DFT results

According to GGA-PBEsol, Sr2Au2GeSi (P-6m2) has a phonon-limited resistivity along the most conductive direction at 300 K of 22.87 μΩ-cm, a resistivity anisotropy ρ_max/ρ_min of 3.51, an electron-phonon resistivity at 77 K in the Ziman approximation of 5.96 μΩ-cm, a temperature coefficient of the phonon-limited resistivity at 300 K of 0.35 % per K, a Drude scattering time τ at 300 K of 7.2 fs and a ħω_p (PBEsol) of 4.74 eV.
According to GGA-PBEsol, MgTi₂CdC (P3m1, No. 156) has a phonon-limited resistivity along the most conductive direction at 300 K of 11.83 μΩ-cm, a resistivity anisotropy ρ_max/ρ_min of 3.27, an electron-phonon resistivity at 77 K in the Ziman approximation of 1.88 μΩ-cm, a temperature coefficient of the phonon-limited resistivity at 300 K of 0.40 % per K, a Drude scattering time τ at 300 K of 19.1 fs and a ħω_p (PBEsol) of 4.07 eV.
According to r2SCAN meta-GGA, LiPdH₂ (R3̄m, No. 166) has a phonon-limited resistivity along the most conductive direction at 300 K of 2.20 μΩ-cm, a resistivity anisotropy ρ_max/ρ_min of 19.67, a phonon-limited resistivity at 77 K from the Ziman formula (r2SCAN) of 0.46 μΩ-cm, a phonon-limited temperature coefficient of resistivity α (r2SCAN, 300 K) of 0.423 % per K, a r2SCAN Drude scattering time τ at 300 K of 65.5 fs and a ħω_p (r²SCAN) of 4.81 eV.
According to GGA-PBEsol, thorium monotelluride (P6₃/mmc, No. 194) has a phonon-limited resistivity along the most conductive direction at 300 K of 17.21 μΩ-cm, a resistivity anisotropy ρ_max/ρ_min of 2.25 and a line resistivity at 8 nm linewidth and 300 K (square cross-section) of 31.8 μΩ-cm.
At the r2SCAN meta-GGA level, LaAl₂Si₂ (P3̄m1, No. 164) shows a phonon-limited resistivity along the most conductive direction at 300 K of 14.79 μΩ-cm.